Simulation summary

Rh2ZrIn in Fm-3m
functional: a learned potential, harmonic, on a structure that the potential relaxed and DFT didn't
frequency of the softest zone-centre optic mode with a machine-learning interatomic potential (negative when imaginary): 138 cm^-1
highest Γ-point phonon frequency without LO-TO splitting (machine-learning potential): 197 cm^-1
MLIP-predicted frequency of the softest cell-doubling mode (negative for an unstable mode): 94 cm^-1
MLIP minimum phonon frequency ω_min (negative if imaginary, otherwise 0): -26 cm^-1
highest phonon frequency from a machine-learned interatomic potential: 219 cm^-1